DFT results

compound; symmetry; case; method; elastic-constant Debye temperature T_D [K]
Au₂SiO₃; Cc, no. 9; -; MACE-MPA-0 (machine-learned potential); 194.1
ZrAl₂Si; I4/mmm, no. 139; -; HSE06 hybrid DFT; 568.6
NbAlRu; Pmma, no. 51; -; DFT (PBEsol); 417.1
Cs₂WO₃; P6̄2c, no. 190; -; r2SCAN meta-GGA; 121.8
TaNbMn₂Fe₂; Imm2, no. 44; 1 + 1 superlattice; PET-OMat-S (machine-learned potential); 368.0
K2SnHfTe4; P2/m; -; SevenNet-l3i5 (machine-learned potential); 149.3
HfYB₄; Pmmm, no. 47; -; r2SCAN meta-GGA; 740.7
MgInAlO₄; R3m, no. 160; -; DFT (PBEsol); 552.4
RbGeP; R3m, no. 160; -; DFT (PBEsol); 281.6
MgBeGe₂As₄; I4̄, no. 82; -; r2SCAN meta-GGA; 350.3
Sr₄CaTe₅; I4/mmm, no. 139; -; DFT (PBEsol); 216.3
Sr₂MgZn; P4/mmm, no. 123; -; PBEsol+SOC; 215.0
ScNi2TaO6; R3; -; DFT (PBEsol); 490.0
RbAlPH; P6₃mc, no. 186; -; DFT-LDA; 373.0
CdAlPSe; R3m; -; DFT (PBEsol); 295.8
Sc₂BiAsO₆; R3m, no. 160; -; DFT (PBEsol); 333.4
Ag₂AuIn; P4/mmm, no. 123; on the lattice of Ni2AuIn; DFT (PBEsol); 254.6
Ti6Mo2CuNi3; I4mm; -; EAM (force field); 390.7
MoRu₇; Cmm2, no. 35; -; DFT (PBEsol); 562.2
AlBi₂Se₄; Pbam, no. 55; -; MACE-MPA-0 (machine-learned potential); 164.1
Sr2B2S5; P1; -; DFT (PBEsol); 240.7
Cu2Ag; C2/m; -; EAM (force field); 268.9
Ta₃In; Pm3̄n, no. 223; -; PET-OMat-S (machine-learned potential); 183.8
GaBAsSb; Pmm2, no. 25; -; PET-OMAD-S (machine-learned potential); 330.0
In₃AlP₃As; Pmm2, no. 25; -; PET-MAD-S 1.6 (machine-learned potential); 305.1
Li₂AgInCl₆; R3, no. 146; -; DFT (PBEsol); 206.5
CrMnP₂; Pmn2₁, no. 31; -; SevenNet-0 (machine-learned potential); 452.7
Li₂BaSrSb₂; P3̄m1, no. 164; -; DFT (PBEsol); 255.7
InGa₄Sb₅; Imm2, no. 44; -; PET-OMat-S (machine-learned potential); 226.2
SrPb₂Te₃; P3̄m1, no. 164; -; DFT (PBEsol); 184.8
Mg₂Pd₅Ag₅; C2/m, no. 12; -; SevenNet-l3i5 (machine-learned potential); 236.2
BaSrMoWO₈; I4̄m2, no. 119; -; PET-MAD-S 1.6 (machine-learned potential); 271.0